Within rVV10, monoclinic InSc2SbTe6 (space group Cm, monoclinic) is found to have a cell volume of 646.3 Å³ and a number of atoms in the cell of 20.
orthorhombic Sn2CdPb3S6 (space group Cmmm, orthorhombic) was studied in SevenNet-0 (machine-learned potential), where its cell volume equals 608.9 Å³, its number of atoms in the cell equals 24 and its volume per atom equals 25.37 Å³.